Calculated properties

FrNaS [P4/nmm] by r2SCAN+rVV10 -> formation energy -1.27 eV per atom
BiCuPd6 [P4/mmm] by r²SCAN -> formation energy -0.14 eV per atom
ZnLa7Cl12 [R-3] by r2SCAN+rVV10 -> formation energy -2.27 eV per atom
NbZr2Hf2C4N [R-3m] by r²SCAN -> formation energy -1.18 eV per atom
Ni2Si [Fm-3m] by SCAN+rVV10 -> formation energy -0.41 eV per atom; vs experiment: Ni2Si (anti-PbCl2 type, low-temperature form, Pnma): formation enthalpy = -132 kJ/mol, or -0.455 eV/atom (298 K)
ZrS [P4/nmm] by r²SCAN -> formation energy -1.66 eV per atom
ZnIrRhMg [F-43m] by r²SCAN -> formation energy -0.34 eV per atom
In3Co2Hf3 [P-62m] by r²SCAN -> formation energy -0.34 eV per atom
Cd3TeO5 [P21] by r2SCAN+rVV10 -> formation energy -1.21 eV per atom
ZrMgLu2N4 [I4/mmm] by r²SCAN -> formation energy -1.82 eV per atom
Co4Mg9Y11 [Cmmm] by r²SCAN -> formation energy -0.10 eV per atom
Zr3Si [I4/mmm] by r²SCAN -> formation energy -0.32 eV per atom; vs experiment: Zr3Si (P42/n): formation enthalpy = -52 kcal/mol (single crystal, 298.15 K)
Pb4BiFeTi4O15 [Cmm2] by r2SCAN+U -> formation energy -2.34 eV per atom
UAsSe [I4/mmm] by GGA-PBEsol -> formation energy -0.90 eV per atom
TiSn4Se8Te2 [P3m1] by DFT-LDA (remark: doubtful: it includes the strain energy of another functional's geometry) -> formation energy -0.39 eV per atom
BaNb4O5F [P4/mmm] by r²SCAN -> formation energy -2.67 eV per atom